Simulation summary

According to r2SCAN+rVV10, LiTl3Se2 (space group C2/m) has a ΔE_f of -0.64 eV atom⁻¹.

According to r2SCAN+rVV10, intermetallic Pd2SnBi (space group Pmmn) has a ΔE_f of -0.41 eV atom⁻¹.

According to TM, Bi2AsTe (space group R-3m) has a ΔE_f of -0.07 eV atom⁻¹.

According to r2SCAN+rVV10, Fr2AgPuBr6 (space group Fm-3m) has a ΔE_f of -1.71 eV atom⁻¹.

According to DFT (r2SCAN), intermetallic Y4Zn3In (space group R-3m) has a ΔE_f of -0.45 eV atom⁻¹.

At the DFT (r2SCAN) level, Ba3CrPu2O9 (space group P-3m1) shows a ΔE_f of -3.10 eV atom⁻¹.

At the DFT (r2SCAN) level, Sr2Rh4PtB4 (space group Fmmm) shows a ΔE_f of -0.68 eV atom⁻¹.

According to hybrid DFT (HSE06), Ta4CP2N (space group P-3m1) (remark: doubtful: it includes the strain energy of another functional's geometry) has a ΔE_f of -0.85 eV atom⁻¹.